At the DFT (PBEsol) level, ZrNbNi2Si4 (Pmmm, orthorhombic) shows a unit cell volume (Z = 1) of 111.2 Å³. According to PBE+D3(BJ), In5PAs3Sb (Cm) has a unit cell volume of 588.3 Å³, a number of formula units Z of 2 and a volume per atom of 29.42 Å³. At the rev-vdW-DF2 level, RbKAuBi (P21/m, monoclinic) shows a unit cell volume of 293.5 Å³ and a number of formula units Z of 2. At the MACE-MPA-0 (machine-learned potential) level, NbMoN2 (P-6m2, hexagonal) shows a unit cell volume of 41.79 Å³, a number of atoms in the cell of 4 and a volume per atom of 10.45 Å³. At the DFT (PBEsol) level, CsLuSeTe (R3m, rhombohedral) shows a unit cell volume (hexagonal axes, 12 atoms) of 397.7 Å³. At the r2SCAN meta-GGA level, MgSn2 (I41/amd) shows a unit cell volume of 595.9 Å³ and a number of atoms in the cell of 24. At the DFT (PBEsol) level, CsAgCl2 (P-3m1, trigonal) shows a unit cell volume (Z = 1) of 112.3 Å³. According to DFT (PBEsol), TaW5Pt2 (P-4m2) has a unit cell volume of 126.0 Å³ and a number of atoms in the cell of 8. According to HSEsol, Na2LaSbTe4 (P2/m, monoclinic) has a unit cell volume of 258.1 Å³, a number of atoms in the cell of 8 and a volume per atom of 32.26 Å³. According to DFT (PBEsol), CaMg2CdTe3Se (Immm) has a unit cell volume (Z = 2) of 422.5 Å³. At the MACE-MPA-0 (machine-learned potential) level, LaMnTiSn2 (I-4m2, tetragonal) shows a unit cell volume of 236.0 Å³ and a number of atoms in the cell of 10. At the BLYP level, zircon ErVO4 shows a unit cell volume (Z = 4) of 328.1 Å³. According to r2SCAN meta-GGA, Ca2Ge2Si (I41/amd, tetragonal) has a unit cell volume of 905.2 Å³ and a number of atoms in the cell of 40. According to BLYP, TiSiO4 (F-43m, cubic) has a unit cell volume (Z = 4) of 511.4 Å³. According to DFT (PBEsol), SnVGe2 (P-4m2) has a unit cell volume (4 atoms) of 101.1 Å³. According to PBE+D3, orthorhombic SiSe2 has a unit cell volume (Z = 4) of 324.4 Å³. According to r2SCAN meta-GGA, AgIn4I5 (R-3m, rhombohedral) has a unit cell volume (hexagonal axes) of 1170 Å³ and a number of formula units Z of 3. According to DFT (PBEsol), K3H2F (I4/mmm, tetragonal) has a unit cell volume (Z = 2) of 246.5 Å³. According to DFT-LDA, NaSbP2 (Fd-3m, cubic) has a unit cell volume of 1444 Å³ and a number of formula units Z of 8. At the r2SCAN meta-GGA level, CaCuAuGa2 (P4/nmm, tetragonal) shows a unit cell volume (Z = 2) of 189.2 Å³ and a volume per atom of 18.92 Å³. According to DFT (PBEsol), CoAl (R-3m, rhombohedral) has a unit cell volume (hexagonal axes) of 72.15 Å³ and a number of atoms in the cell of 6. At the GFN1-xTB (tight binding) level, TaSi3C2Ge2 (P3m1) shows a unit cell volume of 122.8 Å³ and a number of atoms in the cell of 8. At the DFT (PBE) level, HfTaNbZrO8 (Cmm2, orthorhombic) shows a unit cell volume of 300.3 Å³ and a number of formula units Z of 2. According to PET-MAD-S 1.6 (machine-learned potential), Hf3Si3N8 (Pm, monoclinic) has a unit cell volume (Z = 1) of 184.2 Å³.